Calculated properties

* cesium copper selenide CsCuSe [Cmcm]: hybrid DFT (HSE06) unit cell volume (Z = 4) 433.2 Å³
* GdOI [P4/nmm]: r2SCAN+rVV10 volume of the unit cell 144.5 Å³, number of atoms in the cell 6